Ca3SbP (P21/c) by r²SCAN+rVV10 -> volume of the unit cell (20 atoms) 559.2 Å³
Sc7Ta2N7 (I4/mmm) by r2SCAN meta-GGA -> conventional cell volume 397.8 Å³, number of formula units Z 2
SrCaGe (Pnma) by r2SCAN meta-GGA -> cell volume V (12 atoms) 366.2 Å³
Ti2GaGe3 (No. 38) by AM05 -> unit cell volume (Z = 2) 186.2 Å³
Ta2MoWN2 (P4mm) by PET-OMat-S (machine-learned potential) -> conventional cell volume 75.58 Å³, number of formula units Z 1
Ru7Ni3 (No. 12) by SevenNet-l3i5 (machine-learned potential) -> unit-cell volume 262.1 Å³, number of atoms in the cell 20
Cr (Im-3m) by DFT (PBE) -> volume of the unit cell 23.11 Å³, number of atoms in the cell 2
NaTlBa2Te4 (I-42m) by r2SCAN meta-GGA -> cell volume (16 atoms) 569.3 Å³